{"compound": "Hf₄AlC₂P", "space_group": "P6̄m2", "method": "DFT-r2SCAN", "interband ε2 (0.5 eV)": 16, "interband ε2 (0.75 eV)": 16, "interband ε2 (1 eV)": 10, "interband ε2 (1.25 eV)": 15, "interband ε2 (1.5 eV)": 19, "interband ε2 (2 eV)": 16}
{"compound": "Pd3Ag", "space_group": "I4/mmm", "method": "DFT-r2SCAN", "interband ε2 (0.5 eV)": 94, "interband ε2 (0.75 eV)": 71, "interband ε2 (1 eV)": 45, "interband ε2 (1.25 eV)": 37, "interband ε2 (1.5 eV)": 27, "interband ε2 (2 eV)": 18}
{"compound": "BaCa₂Mg", "space_group": "P4mm", "method": "DFT-r2SCAN", "interband ε2 (0.5 eV)": 87, "interband ε2 (0.75 eV)": 60, "interband ε2 (1 eV)": 23, "interband ε2 (1.25 eV)": 14, "interband ε2 (1.5 eV)": 10, "interband ε2 (2 eV)": 5.7}
{"compound": "La4Pd3Cu", "space_group": "Pmm2", "method": "DFT-r2SCAN", "interband ε2 (0.5 eV)": 50, "interband ε2 (0.75 eV)": 33, "interband ε2 (1 eV)": 23, "interband ε2 (1.25 eV)": 18, "interband ε2 (1.5 eV)": 17, "interband ε2 (2 eV)": 15}
{"compound": "Mg₄RuPtSi₂", "space_group": "P6̄m2", "method": "DFT-r2SCAN", "interband ε2 (0.5 eV)": 0.96, "interband ε2 (0.75 eV)": 11, "interband ε2 (1 eV)": 20, "interband ε2 (1.25 eV)": 23, "interband ε2 (1.5 eV)": 18, "interband ε2 (2 eV)": 10}
{"compound": "Ba2Cu3AgAs4", "space_group": "P-4m2", "method": "DFT-r2SCAN", "interband ε2 (3 eV)": 12, "interband ε2 (5 eV)": 7.6}
{"compound": "Ti₃InB", "space_group": "Pm3̄m", "method": "DFT-r2SCAN", "interband ε2 (3 eV)": 17, "interband ε2 (5 eV)": 15}
{"compound": "BaCaLa₂Se₄", "space_group": "P2/m", "method": "r2SCAN+rVV10", "interband ε2 (3 eV)": 0.59, "interband ε2 (5 eV)": 7.0}
{"compound": "Pd₆AgAu", "space_group": "P4/mmm", "method": "DFT-r2SCAN", "interband ε2 (3 eV)": 9.6, "interband ε2 (5 eV)": 4.8}
{"compound": "PtSn4-type IrSn₄", "method": "DFT-r2SCAN", "interband ε2 (3 eV)": 21, "interband ε2 (5 eV)": 8.6}
{"compound": "Zn₂Ga₂Sn", "space_group": "I4/mmm", "method": "DFT-r2SCAN", "interband ε2 (3 eV)": 9.0, "interband ε2 (5 eV)": 2.0}
{"compound": "CaCu2P4", "space_group": "Fddd", "method": "DFT-r2SCAN", "interband ε2 (3 eV)": 16, "interband ε2 (5 eV)": 8.5}
{"compound": "Fe15Pd", "space_group": "Pm-3m", "method": "DFT-r2SCAN", "interband ε2 (0.5 eV)": 25, "interband ε2 (0.75 eV)": 24, "interband ε2 (1 eV)": 22, "interband ε2 (1.25 eV)": 23, "interband ε2 (1.5 eV)": 21, "interband ε2 (2 eV)": 18}
{"compound": "YZrCu₂", "space_group": "P4/mmm", "method": "DFT-r2SCAN", "interband ε2 (3 eV)": 7.6, "interband ε2 (5 eV)": 9.0}
{"compound": "ZrMoFe₄", "space_group": "F4̄3m", "method": "DFT-r2SCAN", "interband ε2 (0.5 eV)": 35, "interband ε2 (0.75 eV)": 60, "interband ε2 (1 eV)": 69, "interband ε2 (1.25 eV)": 43, "interband ε2 (1.5 eV)": 34, "interband ε2 (2 eV)": 28}
{"compound": "Ta14WSn", "space_group": "Cmmm", "method": "DFT-r2SCAN", "interband ε2 (3 eV)": 15, "interband ε2 (5 eV)": 15}
{"compound": "Nb3Ru4Zn", "space_group": "I4/mmm", "method": "DFT-r2SCAN", "interband ε2 (0.5 eV)": 73, "interband ε2 (0.75 eV)": 40, "interband ε2 (1 eV)": 31, "interband ε2 (1.25 eV)": 31, "interband ε2 (1.5 eV)": 33, "interband ε2 (2 eV)": 38}
{"compound": "Rh₃PtZn₄", "space_group": "P4/mmm", "method": "DFT-r2SCAN", "interband ε2 (3 eV)": 11, "interband ε2 (5 eV)": 5.3}
{"compound": "TiNb₂Pt", "space_group": "Ama2", "method": "DFT-r2SCAN", "interband ε2 (3 eV)": 15, "interband ε2 (5 eV)": 13}
{"compound": "Ca₂Pd₃Al₄Si", "space_group": "P4̄m2", "method": "DFT-r2SCAN", "interband ε2 (3 eV)": 6.5, "interband ε2 (5 eV)": 5.6}
{"compound": "LiNdGe", "space_group": "P-62m", "method": "DFT-r2SCAN", "interband ε2 (0.5 eV)": 15, "interband ε2 (0.75 eV)": 14, "interband ε2 (1 eV)": 12, "interband ε2 (1.25 eV)": 13, "interband ε2 (1.5 eV)": 16, "interband ε2 (2 eV)": 23}
{"compound": "Y₆PtZn₅", "space_group": "Cmmm", "method": "DFT-r2SCAN", "interband ε2 (3 eV)": 12, "interband ε2 (5 eV)": 5.7}
{"compound": "SrNiAuP", "space_group": "P4/nmm", "method": "DFT-r2SCAN", "interband ε2 (3 eV)": 5.8, "interband ε2 (5 eV)": 5.5}
{"compound": "YAgInSn", "space_group": "Pmmm", "method": "DFT-r2SCAN", "interband ε2 (0.5 eV)": 21, "interband ε2 (0.75 eV)": 27, "interband ε2 (1 eV)": 33, "interband ε2 (1.25 eV)": 36, "interband ε2 (1.5 eV)": 37, "interband ε2 (2 eV)": 23}